{"formula": "AlRuO4", "sg": "P21/c", "case": "T = 600 K", "xc": "r2SCAN meta-GGA", "median free path (heat carriers) [nm]": 25, "median speed (heat carriers) [km/s]": 4.4, "median lifetime (heat carriers) [ps]": 5.2}
{"formula": "Ca3Ga2N4", "sg": "C2/m", "case": "T = 600 K", "xc": "r2SCAN meta-GGA", "median free path (heat carriers) [nm]": 20, "median speed (heat carriers) [km/s]": 3.8, "median lifetime (heat carriers) [ps]": 4.5}
{"formula": "Zn2Fe(PO4)2", "sg": "P-1", "case": "T = 300 K", "xc": "r2SCAN+U", "median free path (heat carriers) [nm]": 22, "median speed (heat carriers) [km/s]": 3.0, "median lifetime (heat carriers) [ps]": 6.1}
{"formula": "Li5ReN4", "sg": "Pmmn", "case": "T = 300 K", "xc": "r2SCAN meta-GGA", "median free path (heat carriers) [nm]": 55, "median speed (heat carriers) [km/s]": 3.1, "median lifetime (heat carriers) [ps]": 16}
{"formula": "Ba2Ca2SbAsO", "sg": "I4mm", "case": "at 300 K", "xc": "r2SCAN+rVV10", "median free path (heat carriers) [nm]": 42, "median speed (heat carriers) [km/s]": 2.3, "median lifetime (heat carriers) [ps]": 16}
{"formula": "Ca12Be17O29", "sg": "F-43m", "case": "at 300 K", "xc": "r2SCAN meta-GGA", "median free path (heat carriers) [nm]": 46, "median speed (heat carriers) [km/s]": 4.7, "median lifetime (heat carriers) [ps]": 9.8}
{"formula": "Mg2SnSiN4", "sg": "I-42m", "case": "T = 300 K", "xc": "r2SCAN meta-GGA", "median free path (heat carriers) [nm]": 210, "median speed (heat carriers) [km/s]": 4.3, "median lifetime (heat carriers) [ps]": 41}
{"formula": "Ga2CrVO6", "sg": "R3", "case": "T = 300 K", "xc": "r2SCAN+U", "median free path (heat carriers) [nm]": 40, "median speed (heat carriers) [km/s]": 4.1, "median lifetime (heat carriers) [ps]": 8.8}
{"formula": "BaTm2S4", "sg": "Pnma", "case": "T = 600 K", "xc": "r2SCAN+rVV10", "median free path (heat carriers) [nm]": 22, "median speed (heat carriers) [km/s]": 2.2, "median lifetime (heat carriers) [ps]": 9.7}
{"formula": "Bi3SbTe6", "sg": "R-3m", "case": "T = 300 K", "xc": "r2SCAN+rVV10", "median free path (heat carriers) [nm]": 32, "median speed (heat carriers) [km/s]": 1.3, "median lifetime (heat carriers) [ps]": 23}
{"formula": "Cu4Al", "sg": "P213", "case": "at 600 K", "xc": "r2SCAN meta-GGA", "median free path (heat carriers) [nm]": 9.2, "median speed (heat carriers) [km/s]": 2.5, "median lifetime (heat carriers) [ps]": 2.9}
{"formula": "Ca2RhSnO6", "sg": "P21/c", "case": "T = 600 K", "xc": "r2SCAN meta-GGA", "median free path (heat carriers) [nm]": 16, "median speed (heat carriers) [km/s]": 3.4, "median lifetime (heat carriers) [ps]": 4.1}
{"formula": "AgGaGeSe4", "sg": "I-4", "case": "T = 300 K", "xc": "r2SCAN+rVV10", "median free path (heat carriers) [nm]": 63, "median speed (heat carriers) [km/s]": 1.7, "median lifetime (heat carriers) [ps]": 32}
{"formula": "CaBe2P2", "sg": "P-3m1", "case": "T = 300 K", "xc": "r2SCAN meta-GGA", "median free path (heat carriers) [nm]": 31, "median speed (heat carriers) [km/s]": 3.8, "median lifetime (heat carriers) [ps]": 8.3}
{"formula": "ordered GaSe0.5S0.5", "sg": "P-3m1", "case": "T = 600 K", "xc": "r2SCAN+rVV10", "median free path (heat carriers) [nm]": 44, "median speed (heat carriers) [km/s]": 2.3, "median lifetime (heat carriers) [ps]": 16}
{"formula": "Sr3Bi2", "sg": "R-3", "case": "T = 300 K", "xc": "r2SCAN+rVV10", "median free path (heat carriers) [nm]": 25, "median speed (heat carriers) [km/s]": 1.6, "median lifetime (heat carriers) [ps]": 14}